DFT results

formula & symmetry & theory & refractive index at 589 nm (along a) & refractive index at 589 nm (along b) & refractive index at 589 nm (along c) \\
\hline
MnTaO5 & Pnma & r²SCAN+U shifted to the HSE06 gap & 2.31 & 2.37 & 2.29 \\